## monoclinic CoCa3Sr (space group P2_1/m, no. 11)
r2SCAN meta-GGA results
states at the Fermi level per eV per atom of its element (Sr 4d): 0.83
states at the Fermi level per eV per atom of its element (Ca 3d): 0.43
states at the Fermi level per eV per atom of its element (Co 3d): 0.58